Computed values

Formula & Space group & Theory & Modulus of elasticity in shear [GPa] & Young modulus [GPa] & Negative ratio of transverse to axial strain & Density [g/cm3] & Hydrostatic bulk modulus [GPa] & Universal anisotropy index A^U & measured \\
\hline
CaAgTi(PO4)3 & R3c & r2SCAN & 45.6 & 120 & 0.32 & 3.36 & 112 & 0.10 & - \\
Mg3V2O8 (magnesium orthovanadate) & Cmce & r2SCAN & 70.7 & 177 & 0.25 & 3.52 & 120 & 0.06 & density 3.473 g/cm³ (orthorhombic, calculated crystallographic density) \\
VCr2Ir3 & Cmmm & r2SCAN & 151 & 380 & 0.26 & 14.9 & 259 & 0.55 & - \\
La2Rh3Zn & R-3m & r2SCAN & 35.6 & 96.9 & 0.36 & 9.54 & 114 & 1.3 & - \\